r²SCAN's harmonic phonons gives chromatite (CaCrO4) a band-gap ZPR (fixed lattice, r2SCAN phonons) of -495 meV and a ΔEg(300 K) at fixed lattice parameters with r2SCAN phonons of -617 meV.